Simulation summary

Within MACE-MPA-0 (machine-learned potential), InGa5P6 (space group No. 8) is found to have a volume of the conventional unit cell (Z = 2) of 524.1 Å³. Within PBEsol, La4Sb3 (space group No. 139) is found to have a conventional cell volume (Z = 4) of 920.6 Å³. ScAl3S4F4 (space group No. 156) was studied in r2SCAN+D3(BJ), where its unit cell volume (Z = 1) equals 239.2 Å³ and its volume per atom equals 19.94 Å³. SiSF8 (space group No. 146) was studied in r2SCAN+rVV10, where its cell volume V (hexagonal axes) equals 425.1 Å³ and its number of atoms in the cell equals 30. CsNa2Au3Bi2 (space group No. 166) was studied in PET-OMAD-S (machine-learned potential), where its unit cell volume (hexagonal axes) equals 711.4 Å³, its number of atoms in the cell equals 24 and its volume per atom equals 29.64 Å³. barringerite (diiron phosphide) was studied in HSE06, where its conventional cell volume (9 atoms) equals 114.0 Å³. Within r²SCAN, SrLuAlO4 (space group No. 107) is found to have a volume of the conventional unit cell of 162.3 Å³ and a number of formula units Z of 2. ordered In0.5Ga0.5N (space group No. 26) was studied in PBEsol, where its unit cell volume equals 106.4 Å³ and its number of atoms in the cell equals 8. TiVO4 (space group No. 19) was studied in MACE-MPA-0 (machine-learned potential), where its cell volume V equals 263.2 Å³, its number of formula units Z equals 4 and its volume per atom equals 10.97 Å³. Within r2SCAN+rVV10, Rb2PuF6 (space group No. 166) is found to have a cell volume V (hexagonal axes, 27 atoms) of 842.4 Å³. C2H7ClN4O5 (space group No. 14) was studied in LDA, where its cell volume (76 atoms) equals 656.2 Å³. Within SCAN+rVV10, TiPdZn2 (space group No. 216) is found to have a volume of the conventional unit cell of 226.3 Å³ and a number of formula units Z of 4. Within LDA, ScSbS3 (space group No. 12) is found to have a volume of the unit cell of 403.0 Å³, a number of formula units Z of 4 and a volume per atom of 20.15 Å³. Within HSE06, Ba7MgGe8O24 (space group No. 1) is found to have a unit cell volume of 678.4 Å³, a number of atoms in the cell of 40 and a volume per atom of 16.96 Å³. silicon (space group No. 96) was studied in PBEsol, where its unit-cell volume equals 214.6 Å³ and its number of atoms in the cell equals 12. Mg6RhAg (space group No. 139) was studied in PBEsol, where its conventional cell volume equals 304.3 Å³ and its number of atoms in the cell equals 16. Within r²SCAN, Zr10Ga3Sb3 (space group No. 189) is found to have a unit-cell volume of 342.2 Å³ and a number of formula units Z of 1. CSi3 (space group No. 115) was studied in PBE, where its conventional cell volume equals 59.79 Å³, its number of atoms in the cell equals 4 and its volume per atom equals 14.95 Å³. Within HSE06, Hf2VSi2Ge (space group Cmmm) is found to have a unit cell volume (12 atoms) of 195.8 Å³ and a volume per atom of 16.31 Å³. Within r²SCAN, inverse Heusler Fe2CoSi (space group F-43m) is found to have a unit cell volume (Z = 4) of 172.0 Å³ and a volume per atom of 10.75 Å³. Within PBE, B2 nickel monosilicide (space group No. 221) is found to have a unit cell volume of 22.93 Å³, a number of atoms in the cell of 2 and a volume per atom of 11.46 Å³. Na2InScSe4 (space group No. 82) was studied in HSE06 (remark: doubtful: it relaxed to a cell whose proportions differ from the given one's by over 8%), where its unit cell volume (16 atoms) equals 491.5 Å³. Ba3FeNb2O9 (space group No. 164) was studied in HSE06, where its volume of the unit cell (Z = 1) equals 206.0 Å³. Within r2SCAN+rVV10, HfTiMoPt (space group No. 99) is found to have a unit cell volume of 66.73 Å³ and a number of formula units Z of 1.